DFT results

Pb3Cd2S5 (I4/mmm), +1.5% biaxial strain in the (100) plane, other dimensions held; PET-OMat-S (machine-learned potential); energy relative to the unstrained cell 4.375 meV/atom; mean in-plane stress, positive in tension 1.811 GPa
rhombohedral SnTe (No. 166), under biaxial strain of +0.75% in the (0001) plane; r2SCAN+rVV10; energy relative to the unstrained cell 0.901 meV/atom; mean in-plane stress, positive in tension 0.573 GPa
hexagonal HfNi6Ge6 (No. 191), under biaxial strain of +1.5% in the (0001) plane; MACE-MPA-0 (machine-learned potential); energy relative to the unstrained cell 5.276 meV/atom; mean in-plane stress, positive in tension 3.957 GPa
gamma-Ba4Ta2O9 (No. 176), [1-100] axis strained uniaxially by +2.4%; r²SCAN; energy relative to the unstrained cell 3.073 meV/atom; uniaxial stress, positive in tension 2.266 GPa
C15 ZrCo2, under biaxial strain of +0.5% in the (001) plane; MACE-MPA-0 (machine-learned potential); energy relative to the unstrained cell 0.366 meV/atom; mean in-plane stress, positive in tension 0.833 GPa
tetragonal Ba2Pt3CuSn4 (No. 115), [001] axis strained uniaxially by +4.5%; PET-OMAD-S (machine-learned potential); energy relative to the unstrained cell 7.977 meV/atom; uniaxial stress, positive in tension 2.499 GPa
orthorhombic NiAuSn8 (No. 21), under biaxial strain of -2% in the (001) plane; PET-OMat-S (machine-learned potential); energy relative to the unstrained cell 5.906 meV/atom; mean in-plane stress, positive in tension -1.961 GPa
monoclinic ordered Mg0.2Zn0.8Se0.6Te0.4 (No. 8), under biaxial strain of -2% in the (001) plane; GGA-PBEsol; energy relative to the unstrained cell 5.155 meV/atom; mean in-plane stress, positive in tension -1.646 GPa